Simulation summary

CeO6PaV (P-31c, no. 163); DFT (r2SCAN); ΔE_hull: 156 meV/atom; atomization energy per atom: 6.94 eV atom⁻¹; DOS(EF): 0.97 per eV per atom; unrenormalized Sommerfeld coefficient γ0: 20.61 mJ/(mol K²); mass per unit volume: 6.76 g cm⁻³; spin-orbit-corrected formation energy per atom: -3.387 eV atom⁻¹
Ga2Si2Y3 (C2/m, no. 12); DFT (r2SCAN); ΔE_hull: 65 meV/atom; atomization energy per atom: 4.69 eV atom⁻¹; DOS(EF): 0.47 per eV per atom; unrenormalized Sommerfeld coefficient γ0: 7.70 mJ/(mol K²); mass per unit volume: 5.08 g cm⁻³
Ni2TcU (P4/mmm, no. 123); DFT (r2SCAN); ΔE_hull: 0.0 meV/atom; atomization energy per atom: 5.49 eV atom⁻¹; DOS(EF): 0.89 per eV per atom; unrenormalized Sommerfeld coefficient γ0: 8.40 mJ/(mol K²); mass per unit volume: 13.23 g cm⁻³; spin-orbit-corrected formation energy per atom: -0.278 eV atom⁻¹
N3Y2Zr (I4/mmm, no. 139); DFT (r2SCAN); ΔE_hull: 33 meV/atom; atomization energy per atom: 6.66 eV atom⁻¹; DOS(EF): 0.18 per eV per atom; unrenormalized Sommerfeld coefficient γ0: 2.64 mJ/(mol K²); mass per unit volume: 6.31 g cm⁻³